Computed values

Within r2SCAN+rVV10, Sn2SrAs2 [R-3m] is found to have a K0 of 48 GPa.

Within r2SCAN with HSE06 band edges, Al on Mg's site in La2MgTiO6 [P21/c] (in the growth that favours it most) (remark: further charges may be stable) is found to have a formation energy (charge +1, Fermi level at VBM) of -3.87 eV and a formation energy (charge 0, Fermi level at VBM) of 0.52 eV.

Within HSE03, a (10-10) film of Rb2LiCrI6 (about 14 Å thick (on the ordered crystal's own axes)) is found to have a net magnetic moment μ of 0.30 μB per atom.

A random mixed crystal of Cu0.625Ag0.375AlSe2 [I-42d] was studied in HSE06 hybrid DFT, where its calculated Eg (with SOC) equals 2.19 eV and its calculated band gap bowing parameter equals 0.34 eV.

vacancy-ordered double perovskite Cs2SnCl6 [Fm-3m] was studied in r2SCAN+rVV10 and r2SCAN, where its electron Fröhlich coupling constant equals 2.98, its electron-polaron binding energy Eb equals 63 meV, its polaronic electron mass equals 1.0 m_0, its Fröhlich α (holes) equals 6.24 and its mean longitudinal optical phonon energy equals 20 meV.

Within r2SCAN's bands fitted to HSE06's (with spin-orbit coupling), Mg3BN3 [P63cm] (temperature: 900, bands: hse06, carriers: holes, doping: 19) is found to have a HSE06 band gap of the underlying bands, including spin–orbit coupling of 2.55 eV.

Within r2SCAN meta-GGA, Bi2Ge3O9 [P63/m] is found to have a theoretical density of 6.16 g cm⁻³, a formation energy with respect to competing phases of 21 meV atom⁻¹ and a cohesive energy of 4.63 eV atom⁻¹.

Within r2SCAN meta-GGA, TaAu4Zn5 [P4/mmm] is found to have an interband part of Im ε(ω) at a photon energy of 0.5 eV of 98, an interband part of Im ε(ω) at a photon energy of 0.75 eV of 59, an interband part of Im ε(ω) at a photon energy of 1 eV of 36, an interband part of Im ε(ω) at a photon energy of 1.25 eV of 22, an interband part of Im ε(ω) at a photon energy of 1.5 eV of 18 and an interband part of Im ε(ω) at a photon energy of 2 eV of 18.

Ru2SmBa3O9 [P63/mmc] was studied in r2SCAN meta-GGA (remark: has imaginary modes; without LO-TO splitting), where its top zone-centre optical mode equals 797 cm-1.

HfNa2Te2S [C2/m] was studied in r2SCAN+rVV10, where its S 3p-band center vs. VBM (occupied states) equals -3.32 eV.

Within r2SCAN meta-GGA, Ag4Ca3 [R-3] is found to have a PDOS(EF) of calcium 3d orbitals per eV per atom of Ca of 0.39 and a PDOS(EF) of silver 4d orbitals per eV per atom of Ag of 0.023.

C12H20N4O12P4 [P-1] was studied in r2SCAN+rVV10, where its mh* (12° from b) equals 12 m_0 and its mh* (20° from a*) equals 25 m_0.